DFT results

## Na2Bi2SO3 [Imm2]
MACE-MPA-0 (machine-learned potential) results
volume of the conventional unit cell (Z = 2): 322.0 Å³

## trigonal In₅GaN₆ [P31m]
PET-OMAD-S (machine-learned potential) results
volume of the unit cell: 177.1 Å³
number of atoms in the cell: 12

## K2Mg2Si2O7 [P-31m]
PBEsol results
unit-cell volume (Z = 1): 147.5 Å³

## monoclinic Zn₅N₂Te₂ [C2]
r2SCAN results
volume of the conventional unit cell: 403.6 Å³
number of atoms in the cell: 18

## monoclinic ZnSnO₃ (zinc tin trioxide) [C2/m]
rigid-ion Morse (force field) results
conventional cell volume (Z = 4): 242.4 Å³

## Mo2SiGe3 [Pm]
r2SCAN results
cell volume V (12 atoms): 183.7 Å³

## triclinic Zr₅Ge₄ [P1]
r2SCAN results
volume of the conventional unit cell: 537.6 Å³
number of atoms in the cell: 27

## cubic Ti₅NiN [Fd-3m]
r2SCAN results
volume of the unit cell: 1549 Å³
number of formula units Z: 16
volume per atom: 13.83 Å³